First-principles data

[r²SCAN] tetragonal LaNi2S4 [I4_1/a, #88]: unit cell volume = 544.2 Å³, number of atoms in the cell = 28
[HSEsol] rhombohedral Rb2KAs7 [R3, #146]: unit cell volume (hexagonal axes) = 1105 Å³, number of formula units Z = 3
[GGA-PBEsol] tetragonal YLuNbAsO8 [I-4m2, #119]: unit cell volume (24 atoms) = 323.3 Å³
[r2SCAN+U] tetragonal BaMnCl5 [P4/mmm, #123]: unit cell volume = 209.0 Å³, number of formula units Z = 1
[EAM (force field)] orthorhombic NiAg2 [Fmmm, #69]: unit cell volume = 185.5 Å³, number of formula units Z = 4, volume per atom = 15.46 Å³
[r2SCAN+rVV10] ZrSn2S6 [P-31m]: unit cell volume (Z = 1) = 210.3 Å³
[LDA] rocksalt germanium(II) sulfide: unit cell volume (Z = 4) = 148.1 Å³
[PET-OMat-S (machine-learned potential)] rhombohedral AgAl [R-3m, #166]: unit cell volume (hexagonal axes) = 204.7 Å³, number of formula units Z = 6
[r²SCAN] hexagonal terbium(III) hydroxide [P6_3/m, #176]: unit cell volume = 121.4 Å³, number of atoms in the cell = 14
[r2SCAN+rVV10] KNdS2 [R-3m]: unit cell volume (hexagonal axes, Z = 3) = 329.2 Å³
[r2SCAN+D3(BJ)] monoclinic C5H5Br3GaN [P2_1/c, #14]: unit cell volume = 975.6 Å³, number of atoms in the cell = 60, volume per atom = 16.26 Å³
[GGA-PBEsol] InGa3AlPAs4 [Cm]: unit cell volume (20 atoms) = 463.8 Å³
[LC-ωPBE] rhombohedral BaP2HfO6 [R-3, #148]: unit cell volume (hexagonal axes) = 444.3 Å³, number of formula units Z = 3, volume per atom = 14.81 Å³
[SCAN] cubic MnFeNiGa [F-43m, #216]: unit cell volume = 185.1 Å³, number of atoms in the cell = 16
[r2SCAN+rVV10] monoclinic ordered Sr0.5Ca0.5PbCl4 [P2/m, #10]: unit cell volume (12 atoms) = 366.4 Å³, volume per atom = 30.53 Å³
[PET-OMat-S (machine-learned potential)] CaMgH2N2 [Pnnm]: unit cell volume = 115.6 Å³, number of formula units Z = 2
[GGA-PBEsol] cubic Mn3Se4 [Fd-3m, #227] (remark: not the ground state): unit cell volume (56 atoms) = 1070 Å³
[r²SCAN] trigonal HfZr2Mn8Al [P3m1, #156]: unit cell volume (Z = 1) = 187.6 Å³
[PET-OMat-S (machine-learned potential)] trigonal CoNiV2Sb4 [P-31m, #162]: unit cell volume (24 atoms) = 442.5 Å³
[HSE] hexagonal Mo3InC2 [P6_3/mmc, #194]: unit cell volume (12 atoms) = 156.0 Å³, volume per atom = 13.00 Å³
[r²SCAN] hexagonal SrPtAs [P-6m2, #187]: unit cell volume = 70.99 Å³, number of formula units Z = 1, volume per atom = 23.66 Å³
[r2SCAN+U] CuCo2FeO5 [P21]: unit cell volume = 571.3 Å³, number of formula units Z = 6, volume per atom = 10.58 Å³
[GGA-PBEsol] monoclinic BeZnSTe [Cm, #8]: unit cell volume = 325.1 Å³, number of formula units Z = 4
[r2SCAN+D3(BJ)-ATM] monoclinic ScIn4N5 [Cm, #8]: unit cell volume = 305.1 Å³, number of formula units Z = 2
[GGA-PBEsol] orthorhombic aluminium [Fmmm, #69] (remark: doubtful): unit cell volume (8 atoms) = 145.9 Å³
[r²SCAN] orthorhombic Ti2Ge3 [Cmce, #64]: unit cell volume (Z = 8) = 670.8 Å³
[vdW-DF-cx] tetragonal ZnSnO2 [P4mm, #99]: unit cell volume = 65.69 Å³, number of formula units Z = 1
[r²SCAN] hexagonal Zr2Co3Si [P6_3/mmc, #194]: unit cell volume (12 atoms) = 163.4 Å³
[r2SCAN+U] monoclinic Lu2Mn3Sb3O14 [C2/m, #12]: unit cell volume (44 atoms) = 524.0 Å³, volume per atom = 11.91 Å³
[PET-OMAD-S+D3(BJ) (machine-learned potential)] tetragonal ordered Zn0.25Cd0.25Hg0.5I2 [I-42m, #121]: unit cell volume (24 atoms) = 853.1 Å³
[r2SCAN+rVV10] rhombohedral LuBiTe3 [R3m, #160]: unit cell volume (hexagonal axes) = 504.5 Å³, number of formula units Z = 3, volume per atom = 33.63 Å³
[PET-OMat-S (machine-learned potential)] Co2Ti2SiGe [P-6m2]: unit cell volume = 82.64 Å³, number of formula units Z = 1